DFT results

Q: What does r2SCAN+rVV10 give for cubic SrTl (111) with a cubic TbAs (100) overlayer?
A: The ideal work of separation (W_sep) is 1.12 J m-2, the shortest interfacial contact distance is 2.80 Å and the work function difference (TbAs minus SrTl) is 0.433 eV.

Task: estimate the DFT-r2SCAN result for monoclinic NdTlP4O12 [P21/c, No. 14].
Answer: EFG tensor eigenvalue Vzz for Tl 7.21 ×10²¹ V/m² and electric field gradient asymmetry η at the thallium nucleus 0.90

Task: estimate the DFT-r2SCAN result for the triclinic AgScCr2O8·2H2O (01-1) surface [P-1, No. 2] (terminated by H over a half layer of Ag and OH).
Answer: out-of-plane displacement of outer hydrogen atoms (positive away from the slab centre) -0.92 Å

Q: What does r2SCAN+rVV10 give for a neutral Sn-site vacancy in alpha-SnO [P4/nmm, No. 129] (Sn-rich)?
A: The formation energy is 1.65 eV.

Q: What does DFT-HSE06 give for L12 Ir3Ti [Pm-3m, No. 221] (+2% biaxial strain parallel to (111))?
A: The lowest zone-center optical phonon frequency (negative if imaginary) is 114.4 cm⁻¹.

Task: estimate the r2SCAN with HSE06 band edges result for an In-site vacancy in rhombohedral InY3O6 [R-3, No. 148] (crystallographic site 3b, atomic coordinates (0, 0, 0.5)).
Answer: PL band width W(300 K) for electron capture by the -2 state 0.64 eV

Q: What does r2SCAN+rVV10 give for monoclinic Y4GeBiTe2 [P2/m, No. 10]?
A: The density of states at the Fermi energy is 0.26 per eV per atom.

Q: What does DFT-PBEsol give for TaAg2In [P2/m]?
A: The lowest zone-center optical phonon frequency (negative if imaginary) is 12.58 cm⁻¹.

Task: estimate the DFT-r2SCAN result for orthorhombic CuY2 [Pnma, No. 62].
Answer: Drude plasma frequency 2.26 eV, rms band velocity at the Fermi level 2.46 ×10⁵ m/s, ρλ 25.9 ×10⁻¹⁶ Ω m², minimum unscreened plasma frequency 1.87 eV, plasma frequency along the direction where it is highest 2.78 eV and resistivity × MFP along the best axis 17.2 ×10⁻¹⁶ Ω m²

Task: estimate the DFT-PBEsol result for the orthorhombic Bi4La5Se (105) surface [Immm, No. 71].
Answer: E_surf 0.53 J m-2

Task: estimate the DFT-r2SCAN result for a neutral C-site vacancy (next to 1 C) in monoclinic YC2 [C2/m, No. 12] (24-atom host supercell, Y-rich regime).
Answer: formation energy 0.39 eV

Task: estimate the DFT-PBEsol result for orthorhombic ordered In0.25Al0.75N [Amm2, No. 38].
Answer: lowest zone-center optical phonon frequency (negative if imaginary) 129.8 cm⁻¹, lattice thermal conductivity at 300 K, averaged over x, y and z 82.11 W/(m K) and direction-averaged lattice contribution to the thermal conductivity at 300 K with every element isotopically pure 82.62 W/(m K)

Task: estimate the r2SCAN+rVV10 and r2SCAN result for tetragonal In2AgPSe2 [I-4m2, No. 119].
Answer: elastic tensor component C11 92.0 GPa, elastic tensor component C12 33.8 GPa, elastic tensor component C13 51.1 GPa, elastic tensor component C33 76.5 GPa, elastic tensor component C44 18.6 GPa and elastic tensor component C66 10.6 GPa

Q: What does DFT-r2SCAN give for tetragonal SnGaAu2Ba [I-4m2, No. 119]?
A: The lightness (L*) is 83, the CIE a* is -2, the color parameter b* is 5 and the C* is 5.

Task: estimate the r2SCAN+rVV10 result for hexagonal HfY3Sb5 [P63/mcm, No. 193].
Answer: enthalpy of formation -1.02 eV/atom

Task: estimate the DFT-r2SCAN result for tetragonal ordered BaMg0.25Zn0.75 [P4/mmm, No. 123].
Answer: volume-normalised absorption cross-section of a small spherical particle in water over 400–700 nm 34 μm²/μm³ and volume-normalised absorption cross-section of a small spherical particle in water over 700–1350 nm 9.3 μm²/μm³

Q: What does r2SCAN+U give for the cubic Rh3Fe2NaO8 (100) surface [P4332, No. 212]?
A: The WF is 4.59 eV.

Task: estimate the DFT-HSE06 result for a defect pair of substitutional Ge and substitutional Ge in diamond cubic Si.
Answer: E_bind (> 0 is attractive) for Fermi energy at the valence band edge 0.00 eV, E_bind (> 0 is attractive) for Fermi energy at mid-gap 0.00 eV, E_bind (> 0 is attractive) for Fermi energy at the conduction band edge 0.00 eV and E_bind (> 0 is attractive) for neutral defects 0.00 eV

Q: What does r2SCAN and r2SCAN+rVV10 give for monoclinic Ba6TeSe5 [C2/m, No. 12]?
A: The high-frequency dielectric constant is 4.91, the ε_ion is 7.14, the optical index n is 2.22, the double refraction is 0.001, the R (below Eg) is 0.143 and the electronic polarizability αe is 60.4 Å³ per formula unit.

Q: What does DFT-r2SCAN give for monoclinic Al3Nb4Zr2C3 [C2/c, No. 15]?
A: The EFG tensor eigenvalue Vzz for Zr is 4.56 ×10²¹ V/m², the electric field gradient asymmetry η at the zirconium nucleus is 0.25, the magnitude of CQ(Zr) is 19.4 MHz and the highest Zr NQR frequency is 5.75 MHz.

In experiments on MnSe2 (Pa-3), the formation enthalpy is -40 kcal/mol.
Q: What does revPBE give for pyrite-type MnSe2?
A: The enthalpy of formation is -0.28 eV/atom.

Q: What does r2SCAN+rVV10 give for rhombohedral CrSiSe3 [R-3, No. 148] (at a temperature of 300 K)?
A: The force from third-order IFCs as % of that from second-order IFCs at classical thermal displacements is 16, the 100 × τ_4ph⁻¹/τ_total⁻¹ for heat-carrying modes is 4 and the tunnelling contribution as a percentage of thermal conductivity is 1.

Task: estimate the DFT-r2SCAN result for hexagonal Co2Fe3Mn3Zr4 [P-6m2, No. 187].
Answer: net magnetic moment μ 1.29 μB/atom

Task: estimate the r2SCAN+rVV10 with HSE06 band edges result for the rhombohedral KTbS2 (0001)/trigonal MgCl2 (0001) heterojunction, coincidence cell 2 (remark: 4f levels left out).
Answer: VBO (KTbS2 relative to MgCl2) 5.96 eV and CBO (KTbS2 relative to MgCl2) 2.10 eV

Q: What does DFT (LDA) give for the orthorhombic Ru5Nb2Ta (100) surface [Pbam, No. 55] (film 5.4 angstroms in thickness)?
A: The calculated band gap Eg is 0.00 eV.

Q: What does DFT-r2SCAN give for tetragonal MnNbTa2 [P4/mmm, No. 123]?
A: The real part of the dielectric constant at a wavelength of 633 nm is 0.20 and the dielectric loss factor ε″ at 633 nm wavelength is 23.

Task: estimate the DFT-PBEsol result for tetragonal RuCaBa2S6 [I4/m, No. 87].
Answer: crystallographic density Dx 4.382 g/cc, ⟨dNN⟩ 2.513 Å, unit cell dimension a 6.333 Å, c-axis length 11.49 Å and mean distance between the S site and its first-shell neighbors 2.322 Å

Q: What does DFT-r2SCAN give for tetragonal Zn2Pt9W [P4/mmm, No. 123]?
A: The Pt–Zn nearest-neighbor distance is 2.70 Å, the Pt–Pt nearest-neighbor distance is 2.74 Å and the W–Pt nearest-neighbor distance is 2.74 Å.

Experimentally, ZnS (zincblende, F-43m) has a band gap of 3.54 eV (300 K, direct). Experimentally, ZnS (β, zincblende, F-43m) has a band gap of 3.84 eV.
Q: What does DFT-HSE06 give for ZnS [P3m1]?
A: The calculated Eg^dir is 3.39 eV and the calculated Eg (with SOC) is 3.38 eV.

Q: What does DFT-r2SCAN give for tetragonal Pt2RhMg3 [P4/mmm, No. 123]?
A: The density of states at the Fermi energy is 0.26 per eV per atom.

Q: What does r2SCAN+rVV10 give for rhombohedral AuAg8Te6 [R-3, No. 148]?
A: The average QTAIM atomic volume of Ag is 19.0 Å^3, the average QTAIM atomic volume of Au is 22.3 Å^3 and the average QTAIM atomic volume of Te is 31.2 Å^3.

Task: estimate the DFT-r2SCAN result for orthorhombic Pd5NiGeSi2 [Amm2, No. 38].
Answer: enthalpy of formation -0.58 eV/atom